According to rVV10, C₄H₄P₈ in P2₁/c, #14 has a unit cell volume (32 atoms) of 524.6 Å³. According to GGA-PBEsol, VRuPtPd in Pmmm, #47 has a volume of the conventional unit cell of 55.23 Å³ and a number of formula units Z of 1. At the r²SCAN level, ZnF₂ (zinc fluoride) in I-42d, #122 shows a cell volume of 281.4 Å³, a number of formula units Z of 4 and a volume per atom of 23.45 Å³. According to r²SCAN, Bi₃ScO₆ in R-3, #148 has a cell volume V (hexagonal axes) of 1914 Å³ and a number of formula units Z of 12. According to r²SCAN, Sc₂ZrWReOs₃ in Pmm2, #25 has a cell volume V of 130.6 Å³, a number of atoms in the cell of 8 and a volume per atom of 16.33 Å³. According to r²SCAN+rVV10, Ca₂SbS in R-3m, #166 has a volume of the unit cell (hexagonal axes) of 320.5 Å³ and a number of formula units Z of 3. At the r²SCAN level, CuCrTaS₄ in Imma, #74 shows a unit cell volume of 496.2 Å³ and a number of atoms in the cell of 28. According to r²SCAN, Hf3Nb2C3N2 in I4/mmm has a unit cell volume of 233.6 Å³ and a number of formula units Z of 2. At the DFT-LDA level, Ti₂SnN in P6₃/mmc, #194 shows a unit cell volume of 110.3 Å³, a number of formula units Z of 2 and a volume per atom of 13.78 Å³. According to MACE-MPA-0 (machine-learned potential), Pb3HfZrO7 in I4mm has a unit cell volume (24 atoms) of 377.7 Å³. According to PET-OMat-S (machine-learned potential), InGaAl₂P₄ in Pm, #6 has a unit cell volume of 177.2 Å³ and a number of formula units Z of 1. At the r²SCAN level, PtBe₅ in F-43m, #216 shows a cell volume V of 211.7 Å³ and a number of formula units Z of 4. At the PET-MAD-S 1.6 (machine-learned potential) level, SiGe₅Sb₈ in Pm, #6 shows a conventional cell volume of 442.6 Å³, a number of formula units Z of 1 and a volume per atom of 31.61 Å³. According to GGA-PBEsol, AgAuCuSn in P3m1, #156 has a conventional cell volume of 69.99 Å³ and a number of formula units Z of 1. At the MACE-MPA-0 (machine-learned potential) level, Zr₆InGa₂N₃ in C2/m, #12 shows a volume of the unit cell (24 atoms) of 401.3 Å³. According to PET-OMAD-S (machine-learned potential), Mg2Ag2SbAs in P-4m2 has a cell volume V of 127.3 Å³, a number of formula units Z of 1 and a volume per atom of 21.22 Å³. According to r²SCAN, Na₃ScF₂I₄ in I4/mmm, #139 has a volume of the unit cell (Z = 2) of 873.0 Å³. At the optB86b-vdW level, beta-iron monoboride in Pnma, #62 shows a volume of the conventional unit cell (Z = 4) of 62.96 Å³. According to r²SCAN+D3(BJ), Li₄TaBiNb₂O₁₂ in R3, #146 has a volume of the unit cell (hexagonal axes) of 637.0 Å³ and a number of formula units Z of 3. According to vdW-DF-cx, PaPo2Te3 in Cmcm has a unit cell volume of 766.6 Å³ and a number of formula units Z of 4. According to DFT-LDA, Mn₂SbAs in P-6m2, #187 has a volume of the conventional unit cell of 66.62 Å³, a number of formula units Z of 1 and a volume per atom of 16.65 Å³. According to SevenNet-0 (machine-learned potential), Cs₂Pb₂Cl₃Br₃ in Pmmm, #47 has a cell volume V (10 atoms) of 405.5 Å³ and a volume per atom of 40.55 Å³. According to r²SCAN, Sc₂Au₃Zn in P-3m1, #164 has a cell volume V of 217.4 Å³ and a number of formula units Z of 2. At the HSE level, CaAg₂Se₂ in P-3m1, #164 shows a unit cell volume (Z = 1) of 116.8 Å³. According to r²SCAN, RbMgInCl₆ in P312, #149 has a unit cell volume of 272.9 Å³ and a number of formula units Z of 1. At the r²SCAN+rVV10 level, In2SiO5 in Pnnm shows a unit-cell volume of 453.1 Å³, a number of atoms in the cell of 32 and a volume per atom of 14.16 Å³. At the r²SCAN+rVV10 level, C₈H₈Br₂O₆ in P2₁/c, #14 shows a unit cell volume of 519.8 Å³ and a number of formula units Z of 2. At the HISS level, Hf₂MnPd in Fm-3m, #225 shows a unit cell volume of 273.4 Å³ and a number of atoms in the cell of 16. According to r²SCAN+rVV10, NbPdS₃ in Pmma, #51 has a cell volume of 385.6 Å³ and a number of atoms in the cell of 20. At the r²SCAN+rVV10 level, Ag₂TiS₃ in P31m, #157 shows a conventional cell volume (12 atoms) of 235.2 Å³ and a volume per atom of 19.60 Å³. At the HISS level, Be₂Ti in P6/mmm, #191 shows a conventional cell volume of 33.48 Å³ and a number of atoms in the cell of 3. At the SevenNet-0 (machine-learned potential) level, InBa₂NbO₆ in P4/mmm, #123 shows a conventional cell volume of 150.1 Å³ and a number of atoms in the cell of 10.